{"compound": "Cs2HgO2", "space_group": "I4/mmm", "method": "r2SCAN meta-GGA", "cell volume [Å³]": 284.1, "number of atoms in the cell": 10}
{"compound": "TiNbC2", "space_group": "P4/mmm", "method": "r2SCAN meta-GGA", "unit cell volume (Z = 1) [Å³]": 42.91}
{"compound": "BaLa3Cu20Au4", "space_group": "Pm", "method": "DFT (PBEsol)", "cell volume V [Å³]": 429.8, "number of formula units Z": 1, "volume per atom [Å³]": 15.35}
{"compound": "antifluorite Na2S", "method": "DFT (PBE)", "unit cell volume (12 atoms) [Å³]": 283.7, "volume per atom [Å³]": 23.64}
{"compound": "SnSbP2", "space_group": "R-3m", "method": "r2SCAN meta-GGA", "volume of the conventional unit cell (hexagonal axes, Z = 3) [Å³]": 260.9}
{"compound": "In2Bi3Sb", "space_group": "P-6m2", "method": "PET-OMat-S (machine-learned potential)", "unit-cell volume (Z = 1) [Å³]": 188.8}
{"compound": "BaFe2PAs", "space_group": "I4mm", "method": "PET-OMat-S (machine-learned potential)", "unit cell volume [Å³]": 191.5, "number of atoms in the cell": 10, "volume per atom [Å³]": 19.15}
{"compound": "B2 YSb", "method": "rMS-RPBEl", "unit cell volume (Z = 1) [Å³]": 54.89}
{"compound": "Ag2TiS3", "space_group": "Cc", "method": "r²SCAN0", "cell volume [Å³]": 547.8, "number of atoms in the cell": 24}
{"compound": "Be2SiO4", "space_group": "I-42d", "method": "HSE06 hybrid DFT", "cell volume V [Å³]": 226.2, "number of atoms in the cell": 28, "volume per atom [Å³]": 8.080}
{"compound": "Li6Cd3As4", "space_group": "P-42m", "method": "r2SCAN meta-GGA", "unit cell volume [Å³]": 241.2, "number of formula units Z": 1, "volume per atom [Å³]": 18.55}
{"compound": "KLaZrBiO6", "space_group": "F-43m", "method": "DFT (PBEsol)", "remark": "doubtful", "unit-cell volume [Å³]": 599.5, "number of atoms in the cell": 40}